{"formula": "Bi2AlGa", "sg": "P-4m2, tetragonal", "xc": "PET-MAD-S 1.6 (machine-learned potential)", "unit-cell volume [Å³]": 129.0, "number of formula units Z": 1, "volume per atom [Å³]": 32.25}
{"formula": "AlMgLi5Si", "sg": "R3m, rhombohedral", "xc": "DFT-r2SCAN", "volume of the conventional unit cell (hexagonal axes, 24 atoms) [Å³]": 395.8}